YCd3P3 in P6_3/mmc, No. 194 was studied in r2SCAN, where its Y 4d orbital occupancy per atom equals 1.9, its Cd 4d orbital occupancy per atom equals 10, its occupied Cd 4d band center relative to the valence band maximum equals -9.08 eV, its P 3p orbital occupancy per atom equals 4.5 and its occupied P 3p band center relative to the valence band maximum equals -2.81 eV.
Within r2SCAN, BaRh4Se8 in C2/m, No. 12 is found to have a CBM effective mass of 0.64 mₑ.
Within r²SCAN+rVV10, Mn_{Cr} in C15 TiCr2 (substituted fraction x = 1/16) is found to have an average DOS within approximately ±0.4 eV of the Fermi level of 0.578 states/eV per atom.
Within r2SCAN, Zr2ON2 in C2/m is found to have a shear modulus G of 93 GPa and a Young's modulus (Y) of 245 GPa.
Zr2ZnIn(110) surface in P4/mmm, No. 123 (film thickness 8.6 Å) was studied in LDA, where its average DOS within approximately ±0.2 eV of the Fermi level equals 1.012 states/eV per atom.
V_{K} in KCu2NbSe4 in Ama2, No. 40 (growth conditions giving the lowest defect formation energy) was studied in r²SCAN+rVV10 with HSE06 band edges, where its formation energy at the VBM for charge state 0 equals 1.24 eV and its formation energy at the VBM for charge state -1 equals 1.37 eV.
CuZnAs in P6_3mc, No. 186 ((11-20) plane strained biaxially by -4.5%, remaining dimensions unchanged) was studied in PBEsol, where its average DOS within approximately ±0.2 eV of the Fermi level equals 0.079 states/eV per atom, its strain energy per atom equals 43.61 meV/atom and its half-trace of the in-plane stress tensor (compression negative) equals -9.333 GPa.
BaBi6O4(PO4)4 in P-1, No. 2 was studied in r2SCAN, where its Δa/a_0 in percent at a ΔV/V_0 of 1% equals 0.32, its axial strain ε_b (%) at a volume strain of 1% equals 0.36 and its percent c-axis strain at 1% volumetric strain equals 0.33.
TaSe3 in P21/m (at 300 K) was studied in r²SCAN+rVV10, where its κ-weighted median phonon group velocity for transport along the least conductive direction equals 1.2 km s⁻¹ and its median lifetime of heat-carrying phonons along the direction of lowest thermal conductivity equals 93 ps.
Within r²SCAN+rVV10 shifted to the HSE06 gap, Na3Bi2VSe6 in C2/m, No. 12 is found to have a n_∞ of 3.00, a clamped-ion dielectric permittivity ε(∞) of 8.97, a 589 nm refractive index of 2.77, a birefringence in the long-wavelength limit of 0.721, a birefringence at a wavelength of 589 nm of 0.800 and a threshold energy for direct absorption of 1 per micrometer of 1.46 eV.
Within r²SCAN+U, TlMnInF6 in P-31c, No. 163 is found to have an ab-plane effective electron mass of 0.62 mₑ and an electron effective mass along c of 0.64 mₑ.
ordered GaSb0.75As0.25 in P-43m, No. 215 was studied in r²SCAN+rVV10 (remark: may be too low, without LO-TO splitting), where its maximum phonon frequency equals 245 1/cm.